Computed values

Formula & Space group & Functional & Conventional cell volume [Å³] & Number of formula units Z \\
\hline
BaSrCr$_2$O$_4$ & P4/mmm, #123 & r2SCAN & 115.7 & 1 \\